DFT results

ordered Mg0.5Cd0.5Sb2 (F222, orthorhombic), temperature: 600, bands: hse06, doping: 19; Boltzmann transport at a constant relaxation time (r2SCAN's bands fitted to HSE06's, with spin-orbit coupling); Seebeck coefficient with 10¹⁹ electrons per cm³ at 600 K from the bands alone: -218 μV/K; conductivity mass with 10¹⁹ electrons per cm³ at 600 K: 0.22 mₑ; complexity factor with 10¹⁹ electrons per cm³ at 600 K: 1.3; peak power factor with electrons at 600 K for 10 fs: 9.8 μW/(cm K²); peak power factor with electrons at 600 K for 10 fs along the best axis: 40.3 μW/(cm K²); ratio of the best axis's peak power factor with electrons at 600 K to the worst axis's at that doping: 1.9